When KLaTe4 (P4/nbm, tetragonal) is calculated with r²SCAN+rVV10, the d_NN(Te–Te) is 2.79 angstrom, the closest La–Te contact distance is 3.33 angstrom and the closest K–Te contact distance is 3.62 angstrom. When C4H9CdCl3N2O (P21/c, monoclinic) is calculated with r²SCAN+rVV10, the closest H–O contact distance is 0.98 angstrom, the closest N–H contact distance is 1.03 angstrom, the closest H–C contact distance is 1.08 angstrom, the closest N–C contact distance is 1.34 angstrom, the closest H–Cl contact distance is 2.12 angstrom and the closest Cd–O contact distance is 2.38 angstrom.